Formula  Space group  Method  Result
ordered GeTe$_{0.5}$Se$_{0.5}$  R3m  r2SCAN+rVV10  conventional cell volume (hexagonal axes, 12 atoms) 300.4 Å³
La$_{2}$SbSe  C2/m  HSE06  conventional cell volume (8 atoms) 252.8 Å³